First-principles data

tetragonal BaO2 (I4/mmm); DFT (r2SCAN); percent change of axes for 1 percent of volume (a) 0.30; percent change of axes for 1 percent of volume (c) 0.40
Y0.25Sr0.75B6 (Pm-3m), random alloy; DFT (r2SCAN); volume 10 Å³/atom
beta-Si3N4 (P63/m), vacancy of Si next to interstitial O; PBE0 (remark: v_Si–O_i can rearrange into a lower defect; v_Si can rearrange into a lower defect); binding energy (positive if they attract) (v_Si(-2) + O_i(-1) → v_Si–O_i(-3)) 1.06 eV
CaAg2Se2 (P-3m1); DFT (r2SCAN); formation energy -1.0 eV/atom
AlP/GaAs, (001) orientation, at the in-plane lattice constant of In0.25Al0.75P; HSE06 + SOC; electron barrier from the first layer into the second 0.440 eV; hole barrier from the first layer into the second -1.10 eV; calculated first layer's gap 2.04 eV; calculated second layer's gap 1.39 eV
triclinic C13H17NO3 (P-1); r²SCAN+rVV10; nearest neighbours (H–O) 1.01 Å; nearest neighbours (H–N) 1.02 Å; nearest neighbours (C–H) 1.09 Å; nearest neighbours (C–O) 1.23 Å; nearest neighbours (C–C) 1.39 Å
monoclinic KRhVS3 (P2_1/m); DFT (r2SCAN); energy above hull 47 meV/atom; cohesive energy 4.37 eV/atom; density 3.90 g/cm³
tetragonal RhCdAuZn3 (I4/mmm); DFT (PBEsol); formation energy -0.2 eV/atom
triclinic KSbIF3 (P-1); DFT (r2SCAN); energy above hull 0.0 meV/atom; cohesive energy 3.49 eV/atom; density 4.19 g/cm³; formation energy with spin-orbit coupling -2.261 eV/atom
monoclinic Pd5Cu2Au5 (C2/m); DFT (r2SCAN); plasma frequency 5.71 eV; rms Fermi velocity 7.33 ×10⁵ m/s; resistivity times mean free path 12.0 ×10⁻¹⁶ Ω m²; lowest plasma frequency 5.23 eV; highest plasma frequency 5.97 eV; resistivity times mean free path along best axis 10.6 ×10⁻¹⁶ Ω m²
monoclinic ordered RbLiPS3 (C2/m); r²SCAN+rVV10; volume 25 Å³/atom
orthorhombic SrCaZnAs2 (Cmc2_1), T = 600 K; r²SCAN+rVV10; lattice thermal conductivity 1.4 W/(m K); isotopically pure lattice thermal conductivity 1.4 W/(m K); lattice thermal conductivity in 100 nm grains 1.2 W/(m K); lattice thermal diffusivity 0.82 mm²/s; isochoric heat capacity 1.66 MJ/(m³ K); heat capacity weighted anharmonic linewidth percent of frequency 3.7
hexagonal La6IrSb2 (P-62m); r²SCAN+rVV10; net spin moment (with spin-orbit coupling) 1.54 μB per formula unit
monoclinic RbCrTiV2O8 (Cm); r²SCAN+U; calculated band gap 0.7 eV
monoclinic La4GaTe2Se (P2/m); r²SCAN+rVV10; electrons per atom (filled shells, Se 4p) 4.5; band centre from the Fermi level (filled shells, Se 4p) -4.18 eV
monoclinic Na2ZnSi3O8 (P2_1); DFT (r2SCAN); formation energy -2.7 eV/atom
tetragonal CdGaBO4 (I-4); DFT (r2SCAN); electrons per atom (filled shells, Cd 4d) 9.9; band centre from the valence band top (filled shells, Cd 4d) -6.15 eV; electrons per atom (filled shells, Ga 4s) 0.5; band centre from the valence band top (filled shells, Ga 4s) -6.20 eV; electrons per atom (filled shells, Ga 4p) 0.8; band centre from the valence band top (filled shells, Ga 4p) -3.84 eV
orthorhombic BaAu2InSe4 (I222); r²SCAN+rVV10; colour CIELAB (L*) 60; colour CIELAB (a*) -5; colour CIELAB (b*) -3; colour CIELAB (C*) 6
Mn2CuAl3 (P4/mmm); DFT (r2SCAN); largest spin moment within a sphere 3.11 μB
monoclinic Co3PdNi6 (P2_1/m), (010) facet, thickness t = 7.0 Å; DFT (PBEsol); net magnetic moment 1.0 μB/atom
tetragonal ZnCrAsO6 (P4_2nm); r²SCAN + SOC; orbital moments (spins along c, Cr) -0.017 μB; orbital moments (spins along a, Cr) -0.018 μB
Sc7In (Fm-3m); SOGGA; calculated band gap 0.0 eV
orthorhombic La3Zn2Ga3 (Cmcm); DFT (r2SCAN); resistivity times mean free path along worst axis 86.8 ×10⁻¹⁶ Ω m²
Fe2AlO4 (P4122); hybrid DFT (HSE06); calculated band gap 1.3 eV